Calculated properties

Q: What does DFT-r2SCAN give for LaScAu4 intermetallic in P4/mmm?
A: The mean Bader effective charge QB of La is 1.57 e, the mean Bader effective charge QB of Sc is 1.71 e and the mean Bader effective charge QB of Au is -0.82 e.

Q: What does DFT-r2SCAN give for CuSi2P3 in Imm2?
A: The mean Bader effective charge QB of Cu is 0.28 e, the mean Bader effective charge QB of Si is 2.06 e and the mean Bader effective charge QB of P is -1.47 e.

Task: estimate the DFT-r2SCAN result for the hafnium ruthenium antimonide Hf6RuSb2 in P-62m.
Answer: mean Bader effective charge QB of Hf 1.03 e, mean Bader effective charge QB of Ru -2.54 e and mean Bader effective charge QB of Sb -1.83 e

Q: What does DFT-r2SCAN give for ErTl intermetallic in Pm-3m?
A: The mean Bader effective charge QB of Er is 1.38 e and the mean Bader effective charge QB of Tl is -1.38 e.